| compound | space group | case | functional | remark | dissociative adsorption barrier of gas-phase N<sub>2</sub> (MLIP, on MLIP-relaxed structures) [eV] | energy barrier for N<sub>2</sub>(ads) dissociation from a machine learning force field (MLFF), with structures optimised by the same model [eV] | transition-state energy for N<sub>2</sub> dissociation (MLIP energies and geometries) [eV] | MLIP energy of adjacent coadsorbed N<sub>2</sub> fragments (MLIP-relaxed structures) [eV] |
|---|---|---|---|---|---|---|---|---|
| Th<sub>2</sub>Ni<sub>11</sub>Zn<sub>6</sub> | R-3m | (10-11)-oriented surface | PET-MAD, on structures that it relaxed and DFT didn't | on (10−11), next to Ni, Th and Zn | 0.73 | 1.69 | 0.73 | 0.22 |